Crystal; Symmetry; Method; Remark; Net magnetic moment [μB/formula unit]
K2CuAuCl6; I4/m; HSEsol; -; 0.00
C8H14CuN4O6; No. 4; r²SCAN+rVV10; -; 1.00
YMnGe; No. 62; r²SCAN+rVV10; -; 0.00
Ca2VO3I; No. 11; r2SCAN; -; 0.00
Ni3In; P63/mmc; r2SCAN; other calculations of this phase find no net moment; 0.85
Hf3Nb2B6; No. 65; r2SCAN; -; 0.00
TlNi15CrSi7O32; No. 160; r²SCAN+U; the magnetic order is undecided; 1.00
ScNi2Si3; I4/mmm; r2SCAN; -; 0.00
Li12Ag12Cu10Se3I32; No. 3; r²SCAN+rVV10; the magnetic order is undecided; 1.45
USi3; Pm-3m; r²SCANh; in its own antiferromagnetic order; 0.00
monoclinic Gd2W3O12; -; r²SCAN+U; the magnetic order is undecided; 14.00
RbInSi2Te6; No. 1; r²SCAN+rVV10; -; 0.00
Ti2TaMoC4; I-4m2; r2SCAN; -; 0.00
V2MoO7; Fmmm; r²SCAN+U+rVV10; -; 0.00
ThCr2Si2-type BaPd2As2; -; r2SCAN; -; 0.00
Sc2HfS4; No. 65; r²SCAN+rVV10; -; 0.00